Simulation summary

Al₂NAs [No. 156] by DFT-PBE -> unit cell volume (4 atoms) 65.29 Å³
Pt6InSn [P4/mmm] by DFT-PBEsol -> unit cell volume (Z = 1) 127.8 Å³